According to r2SCAN, Ti<sub>6</sub>C<sub>2</sub>N (P4<sub>2</sub>/mnm) has an E<sub>hull</sub> of 4 meV atom⁻¹, an atomization energy per atom of 6.33 eV per atom, a total density of states (TDOS) at E<sub>F</sub> of 0.57 per eV per atom, a γ<sub>bare</sub> of 12.06 mJ/(mol K²) and a crystal density of 4.68 g/cm3.

According to r2SCAN, MgNiIn<sub>2</sub> (Cmcm) has an E<sub>hull</sub> of 16 meV atom⁻¹, an atomization energy per atom of 2.97 eV per atom, a total density of states (TDOS) at E<sub>F</sub> of 0.34 per eV per atom, a γ<sub>bare</sub> of 3.20 mJ/(mol K²) and a crystal density of 6.78 g/cm3.